Simulation summary

## cubic InRh4Se8(001) slab (space group F-43m), 5.3 Å film
r2SCAN+D3(BJ)-ATM results
theoretical energy band gap: 0.00 eV

## orthorhombic CdLaK2F8 (space group Pmmm)
DFT (r2SCAN) results
magnetic moment: 0.08 μB/atom

## tetragonal AgGdTe2 (space group P-42_1m), temperature: 300, grain: 20
Boltzmann equation in r2SCAN results
remark: without scattering by spins
lattice thermal conductivity (κxx + κyy + κzz)/3 at 300 K (r2SCAN, BTE): 0.98 W m⁻¹ K⁻¹
300 K lattice thermal conductivity (LTC) in the lowest-κ direction from r2SCAN Boltzmann transport calculations: 0.97 W m⁻¹ K⁻¹
max/min LTC anisotropy at 300 K (DFT-r2SCAN + BTE): 1.01
average lattice thermal conductivity at 300 K for a grain size of 20 nm (r2SCAN): 0.548 W m⁻¹ K⁻¹

## MgGa6Sn (space group P4/mmm)
DFT (r2SCAN) results
Bader partial charge averaged over Mg sites: 1.56 e
Bader partial charge averaged over Ga sites: -0.28 e
Bader partial charge averaged over Sn sites: 0.10 e

## orthorhombic Ba3SiI2 (space group Fddd)
r2SCAN+rVV10 results
minimum Ba–Si interatomic distance: 3.24 Å
minimum Ba–I interatomic distance: 3.54 Å

## trigonal WGaInO6 (space group P-31c)
r2SCAN shifted to the HSE06 gap results
optical absorption edge at 1 μm⁻¹ (direct transitions only): 4.31 eV
theoretical blueshift of the absorption onset from the bandgap: 0.22 eV
optical absorption edge at 10 μm⁻¹ (direct transitions only): 4.53 eV
direct absorption coefficient at 589 nm: 0.00 per μm
theoretical maximum power conversion efficiency of a 0.5 μm thick solar cell from direct absorption: 0.0 %

## trigonal CuZnPt7 (space group P312)
DFT (r2SCAN) results
density: 18.75 g/cm3
mean distance to the closest neighbouring atom: 2.697 Å
unit-cell parameter a: 4.760 Å
c-axis lattice parameter: 6.745 Å
average distance d_avg from Cu to the 12 nearest atoms: 2.722 Å
average distance d_avg from Zn to the 12 nearest atoms: 2.723 Å

## Co2RuAlC (space group P4/mmm)
DFT (r2SCAN) results
elastic modulus c11: 416 GPa
elastic modulus c12: 141 GPa
elastic modulus c13: 107 GPa
elastic modulus c33: 531 GPa
elastic modulus c44: 114 GPa
elastic modulus c66: 111 GPa

## HfNiPd2 (space group P4/mmm)
DFT (r2SCAN) results
theoretical energy band gap: 0.00 eV

## cubic Ni6Y12Sb (space group Im-3)
DFT (r2SCAN) results
remark: metallic, and in good metals electrons carry most of the heat
Pugh's ratio B/G: 2.17
longitudinal wave speed cL: 4.18 km/s
shear wave velocity: 2.23 km/s
average sound speed v_avg: 2.49 km/s
Debye temperature TD: 256 K
lower limit of lattice thermal conductivity: 0.57 W m⁻¹ K⁻¹

## monoclinic potassium hypophosphite (KH2PO2) (space group C2/c)
DFT (r2SCAN) results
Bader partial charge averaged over K sites: 0.88 e
Bader partial charge averaged over H sites: -0.60 e
Bader partial charge averaged over P sites: 3.43 e
Bader partial charge averaged over O sites: -1.56 e

## CaNi2O4 (space group P2/c)
r2SCAN+U results
upper limit of the phonon spectrum: 672 cm-1
highest longitudinal-optic mode frequency at the Brillouin zone centre: 672 cm-1
average phonon wavenumber: 374 cm-1
Debye temperature from the first moment of the phonon density of states: 717 K
widest phononic band gap: 0 cm-1
zero-point vibrational energy (ZPVE): 69.5 meV per atom

## tetragonal Al3Ni2Ru (space group P4/mmm)
DFT (PBEsol) results
lowest zone-center optical phonon frequency (negative if imaginary): 133.7 cm-1
ρph(300 K) in the ab plane: 8.138 μΩ·cm
phonon contribution to the c-axis resistivity at 300 K: 14.40 μΩ·cm
λ: 0.223
mean free path of electrons at 300 K: 15.50 nm

## monoclinic SbTe2(113) slab (space group C2/m)
r2SCAN+rVV10 results
surface formation energy: 0.33 J/m²

## orthorhombic hafnium oxide phosphate (Hf2O(PO4)2) (space group Cmce)
DFT (r2SCAN) results
electron effective mass me* along the b direction: 1.1 m₀
me*[100]: 1.3 m₀

## triclinic Al3Sr2O6F (space group P-1)
DFT (r2SCAN) results
elastic modulus c44: 50.4 GPa
elastic modulus c55: 52.2 GPa
elastic modulus c66: 51.2 GPa
elastic modulus c14: 3.2 GPa
elastic modulus c15: -3.6 GPa
elastic modulus c16: -1.3 GPa

## TaW2ReP4 (space group C2)
hybrid DFT (HSE06) results
theoretical energy band gap: 0.00 eV

## tetragonal ZnSrAsF (space group P4/nmm), V_Zn
r2SCAN with HSE06 band edges results
transition level ε(0/1−) measured from the VBM: 0.04 eV
transition level ε(0/1−) measured down from the CBM: 1.46 eV
transition level ε(1−/2−) measured from the VBM: 0.16 eV
transition level ε(1−/2−) measured down from the CBM: 1.34 eV

## cubic SnY3B (space group Pm-3m)
DFT (r2SCAN) results
bulk elastic modulus: 69 GPa

## orthorhombic potassium plumbate (K2PbO3) (space group Cmc2_1)
DFT (r2SCAN) results
remark: signs depend on the cell's orientation
e15 coefficient: 0.30 C/m²
e24 coefficient: -0.29 C/m²
e31 coefficient: 0.35 C/m²
e32 coefficient: -0.48 C/m²
e33 coefficient: 0.27 C/m²

## orthorhombic Fr2P3 (space group Fmmm)
r2SCAN+rVV10 results
energy above the convex hull: 0.0 meV per atom
density: 4.88 g/cm3
SOC-corrected formation energy: -0.568 eV per atom

## tetragonal NpMgCa2N4 (space group I4/mmm), at 300 K
DFT (r2SCAN) results
κ_lat (a axis): 10 W m⁻¹ K⁻¹
κL along b: 10 W m⁻¹ K⁻¹
lattice part of the thermal conductivity along c: 9.2 W m⁻¹ K⁻¹

## γ-selenium dioxide (space group Pmc2_1)
r2SCAN+rVV10 and r2SCAN results
elastic modulus c44: 10.1 GPa
elastic modulus c55: 13.0 GPa
elastic modulus c66: 17.2 GPa

## monoclinic zinc metasilicate pyroxene
r2SCAN with spin–orbit coupling results
bandgap (r2SCAN, SOC included): 4.21 eV

## V2RhC (space group P63/mmc)
DFT (r2SCAN) results
ωp: 4.46 eV
root mean square (RMS) electron velocity on the Fermi surface: 3.36 ×10⁵ m/s
bulk resistivity × electron mean free path: 9.42 ×10⁻¹⁶ Ω m²
lowest Drude plasma frequency: 3.92 eV
max. plasma freq.: 4.71 eV
ρ0λ along the best axis: 8.83 ×10⁻¹⁶ Ω m²

## monoclinic NiSnP2O8 (space group P2_1/m)
r2SCAN+U results
splitting between the top valence band and the next same-spin band: 0.05 eV

## tetragonal TbSF (space group P4/nmm), V_S
r2SCAN with HSE06 band edges results
remark: further charges may be stable
full width at half maximum of the emission band at 300 K for hole capture at charge +1: 0.50 eV

## cubic InCe3 (space group Pm-3m), Rh in dilute solid solution
DFT (r2SCAN) results
remark: it replaces Ce
solution enthalpy at the solid solubility limit: 1.19 eV
relaxation volume ΔV_rel: -25.3 Å³ per solute atom
impurity moment μ_imp: -0.1 Bohr magnetons

## Ca6HfO8 (space group Fm-3m), Hf on Ca's site, in the growth that favours it most
r2SCAN with HSE06 band edges results
charge-state +2 formation energy (EF at the VB maximum): -7.85 eV
charge-state +1 formation energy (EF at the VB maximum): -2.83 eV
charge-state 0 formation energy (EF at the VB maximum): 2.55 eV
charge-state -1 formation energy (EF at the VB maximum): 8.20 eV
charge-state -2 formation energy (EF at the VB maximum): 14.56 eV

## cubic Ga16Ru7Sc6 (space group Fm-3m)
DFT (r2SCAN) results
minimum Ru–Ga interatomic distance: 2.53 Å
minimum Sc–Ga interatomic distance: 2.83 Å

## In2GeTe4 (space group I-4)
r2SCAN with spin–orbit coupling results
remark: The undoped crystal's own electrons and holes change the coefficient by 10 μV/K or more up to 10¹⁸ per cm³ at 600 K and up to 10¹⁹ at 900 K, and the second set's often at heavier doping and lower temperature too. Those values, of which some even have their sign reversed, hang on the gap, and on giving electrons and holes the same relaxation time. r2SCAN usually makes a gap too narrow. HSE06 gives these bands a gap of 0.99 eV
intrinsic thermopower at 600 K with a scattering rate proportional to the density of states: -250 uV/K
intrinsic thermopower at 900 K with a scattering rate proportional to the density of states: -105 uV/K

## tetragonal AlPd5Sc (space group P4/mmm)
DFT (r2SCAN) results
elastic modulus c11: 205 GPa
elastic modulus c12: 120 GPa
elastic modulus c13: 127 GPa
elastic modulus c33: 199 GPa
elastic modulus c44: 66.8 GPa
elastic modulus c66: 75.1 GPa